With r2SCAN, we obtain for Nb3Pd (space group Pm-3n) a volume per atom of 17 A^3/atom.

Calculations on Tl2TiI4Cl2 (space group C2/m) with r²SCAN+rVV10 shifted to the HSE06 gap yield a calculated absorption onset relative to the band gap of 0.31 eV, a photon energy hν at the 10 per micron onset of direct absorption of 2.24 eV, a coefficient of direct absorption for 589 nm light of 2.0 per μm and a η_max of an ideal 0.5 μm thick solar cell (direct transitions only) of 18.4 %.

With r2SCAN, we obtain for AgCrTiSe4 (space group Ima2) a m_e* (DOS) of 2.4 m_e, an effective conduction band density of states (300 K) of 9.1e+19 cm⁻³, a separation between the lowest conduction band and the next one of the same spin of 0.00 eV, a hole eff. mass of 0.49 m_e, a density-of-states mass m_d* for holes of 0.90 m_e and a VB effective density of states at room temperature of 2.1e+19 cm⁻³.

Calculations on the point defect Co_{Zn} in SrZn2O3 (space group Immm) with r²SCAN with HSE06 band edges (remark: further charges may be stable) yield a ZPL for capture of a valence-band hole (initial charge state 0) of 1.57 eV, a reorganisation energy λ for hole capture by a centre of charge 0 of 0.94 eV, a mean energy of the phonons coupled to hole capture by a centre of charge 0 of 57 meV, a lower-bound Huang-Rhys factor for capture of a hole by the defect with charge 0 of 16.6 and a PL peak position for radiative hole capture by the 0 charge state of 0.63 eV.

Calculations on the (100) surface of Ti2VPd (space group P4/mmm) (ending in VPd over 2 Ti and, on the other side, ending in 2 Ti over VPd) with r2SCAN yield a mean E_surf of 2.19 J m-2 and an average tensile surface stress (τ_11 + τ_22)/2 of 1.9 N/m.

With r2SCAN, we obtain for BeSnP2 (space group I-42d) (T = 300 K) a third-order force as a percentage of the second-order force for classical thermal displacements of 15, a four-phonon percentage of the total scattering rate of heat-carrying phonons of 7 and a percentage of lattice thermal conductivity from wave-like tunnelling of 0.00.

Calculations on Ca2Cu15Ag2 (space group R-3m) with r2SCAN yield a R at λ = 450 nm of 56 %, a R at λ = 550 nm of 60 %, a R at λ = 633 nm of 73 % and a R at λ = 650 nm of 75 %.

Calculations on Ca2Ge2As3P (space group C2) with HSE06 yield a calculated minimum direct energy gap of 1.68 eV.

With HSE06, we obtain for NaPaTe2 (space group R-3m) a calculated bandgap of 0.0 eV.

With r²SCAN with HSE06 band edges, we obtain for crystalline Ti3VN4 on amorphous HfO2 with 2 O/nm² between them (remark: a learned potential made the glass; doubtful) a p-type barrier height of 3.65 eV.

With r²SCAN+U, we obtain for Ga2CrSbO8 (space group Cmmm) (T = 600 K) a frequency at 50% cumulative lattice thermal conductivity for 100 nm grains of 124 cm⁻¹ and a frequency at 90% cumulative lattice thermal conductivity for 100 nm grains of 288 cm⁻¹.

With r2SCAN, we obtain for Sr2NiRh3Sb4 (space group P-4m2) a bare conduction-electron plasma energy E_p of 4.19 eV, a minimum unscreened plasma energy over polarizations of 2.77 eV, an energy of the lowest plasmon mode of 14.53 eV, a localized surface plasmon resonance quality factor −ε_1/ε_2 at 633 nm of 0.34, an α_s (opaque sample) of 42 % and a visible transmittance T_vis at a film thickness of 10 nm of 44 %.

Calculations on the point defect Ca_{Co} in delafossite PdCoO2 (space group R-3m) (substitution level 1/7) with LDA (remark: doubtful) yield a density of electronic states g(E) within roughly 0.4 eV on either side of the Fermi level of 0.564 states/eV per atom.

Calculations on RbNaGa2Br8 (space group R-3) with HSE06 yield a calculated minimum direct energy gap of 4.79 eV, a calculated band gap including spin-orbit coupling of 4.63 eV and a calculated smallest same-k valence-to-conduction gap with SOC of 4.63 eV.

With r2SCAN, we obtain for VNi9Al2 (space group P4/mmm) a spontaneous magnetization of 0.070 T and a spin polarization at the Fermi level of -75 %.

Calculations on Mn2CuGa4 (space group I4/mmm) with r2SCAN yield a net magnetic moment μ of 0.9 μB/atom.

With r2SCAN, we obtain for quaternary Heusler VFeCoAl (space group F-43m) an average Bader charge of V of 0.97 e, an average Bader charge of Fe of -1.34 e, an average Bader charge of Co of -1.43 e and an average Bader charge of Al of 1.80 e.

With r²SCAN+rVV10, we obtain for amorphous Mg50Si50 oxynitride with 40% N (remark: a learned potential made the glass; this method failed its lab check; its conductivities tend to be low) a thermal conductivity at 100 K from Allen-Feldman theory of 0.533 W/(m·K), a thermal conductivity at 150 K from Allen-Feldman theory of 0.805 W/(m·K), a thermal conductivity at 200 K from Allen-Feldman theory of 0.996 W/(m·K), a thermal conductivity at 250 K from Allen-Feldman theory of 1.13 W/(m·K), a thermal conductivity at 400 K from Allen-Feldman theory of 1.35 W/(m·K) and a thermal conductivity at 500 K from Allen-Feldman theory of 1.43 W/(m·K).

With r2SCAN, we obtain for Mg3HgTe4 (space group I-42m) a formation energy of -0.8 eV atom⁻¹.

With r2SCAN, we obtain for AgGaSeS (space group Cc) a frequency of the most intense IR-active phonon of 344 cm⁻¹, an IR intensity of the most intense mode of 219 km/mol, a combined IR intensity of all vibrational modes of 925 km/mol and an ω_LO,max of 374 cm⁻¹.

Calculations on Na2RaU2O7 (space group I4/mmm) with HSE06 yield a magnitude of the largest U magnetic moment within atomic spheres of 0.84 Bohr magnetons.

With PET-MAD-S 1.6 (machine-learned potential), we obtain for Y6Ag4AlGa (space group C2/m) (+2.4% isotropic strain within the (010) plane) a volume per atom of 24 A^3/atom.

Calculations on 3C-SiC (space group F-43m) with r²SCAN+rVV10 yield a net magnetic moment μ of 0.0 μB/atom.

Calculations on the (010) face of Mg3CdO4 (space group Cm) with r2SCAN yield a surface energy per unit area of 1.3 J m-2.

Calculations on the (001) face of LiYbO2 (space group I4_1/amd) (O-terminated, with LiYb beneath, from the bulk band edges) with r2SCAN yield a surface electron affinity χ of 3.1 eV.

With r2SCAN, we obtain for HoAgSe2 (space group I4_1md) an effective mass of electrons in the (001) plane of 0.29 m_e and an electron effective mass m_e* along the c direction of 0.16 m_e.

Calculations on the point defect F_{i}^{0} in NaLaHf2O6 (space group Imm2) (30-atom supercell) with r²SCAN+D3(BJ) yield a net magnetic moment of the simulation cell (spin only) of 1 Bohr magnetons and a maximum atom-resolved spin moment of 0.505 Bohr magnetons.

Calculations on MoSi (space group P2_13) with r2SCAN yield a real permittivity ε′ at 633 nm of 6.9 and an imaginary part of the relative permittivity at 633 nm of 11.

With r2SCAN, we obtain for DyPd2Ge2 (space group I4/mmm) a spectral width of the hyperbolic regime of 0.00 eV and an average interband ε₂ between 800 and 2500 nm of 25.

Calculations on the (110) face of Cd31SnSe24S8 (space group P1) with r2SCAN yield a surface energy per unit area of 0.3 J m-2.

Calculations on DyRuB2 (space group Pnma) with r2SCAN yield an electronic density of states at the Fermi level N(E_F) of 0.63 per eV per atom.

With r2SCAN, we obtain for Mg3RuPd2Sn3 (space group P-62m) an electronic density of states at the Fermi level N(E_F) of 0.38 per eV per atom.